DFT results

Q: What does r²SCAN give for Y3HfInAlSi4 in Pm?
A: The lowest optical vibration at Γ is 70 cm⁻¹ and the highest vibration at Γ, without the longitudinal shift is 402 cm⁻¹.